DFT results

Crystal; Space group; Method; ε′(633 nm); Imaginary permittivity ε″ at 633 nm
C4 Sc1 Zr3; P2/c; r2SCAN meta-GGA; -2.0; 12
Mg7Au2; P-3m1; r2SCAN meta-GGA; -24; 16
Ga1 Ge2 La1; P-3m1; r2SCAN meta-GGA; -0.11; 18
Bi3 In1 Zr5; P63/mcm; r2SCAN meta-GGA; -1.8; 20
Co1 Fe1 Hf1 Ta1; F-43m; r2SCAN meta-GGA; 8.3; 23
S7 Tm5; C2/m; r2SCAN meta-GGA; 4.2; 1.6
Ni8 P2 Pd1; P-1; r2SCAN meta-GGA; -5.6; 19
Ba1 O6 Sc4; Cmcm; r2SCAN meta-GGA; -0.22; 1.8
Ge1 Pt1 Zr1; Pnma; r2SCAN meta-GGA; 8.1; 24
Ca3 P4 Pd4; Immm; r2SCAN meta-GGA; 0.09; 9.9
AgAu2Zn; Immm; r2SCAN meta-GGA; -16; 7.6
Ir2 Ti1 Zn1; Fm-3m; r2SCAN meta-GGA; 7.3; 34
Mg3Ru5P4; Pm; r2SCAN meta-GGA; 6.9; 21
sodium thallide; Cmcm; r2SCAN meta-GGA; -13; 6.8
Ca1 Ni1 Pt1; Imma; r2SCAN meta-GGA; -6.3; 16
B1 Mg2 P1 Pd6; P-1; r2SCAN meta-GGA; -0.14; 18
In1 Mg1 Sm1; P-62m; r2SCAN meta-GGA; -1.3; 24
h-TiAl2; -; r2SCAN meta-GGA; 0.05; 24
Cu2 O4 Sb2 Se2 Y1; I4/mmm; r2SCAN+rVV10; 8.2; 4.0
In1 Pd1 Ti2; P4/mmm; r2SCAN meta-GGA; 1.0; 21
La2MgIr4As3; P-4m2; r2SCAN meta-GGA; 9.1; 17
Ag1 Mn1 S4 Zn2; I-42m; r2SCAN meta-GGA; 3.5; 0.59
La1 N1 Ru2 Sb1; Cmcm; r2SCAN meta-GGA; 5.3; 22
Al1 Ga1 Hf2; Amm2; r2SCAN meta-GGA; 3.9; 15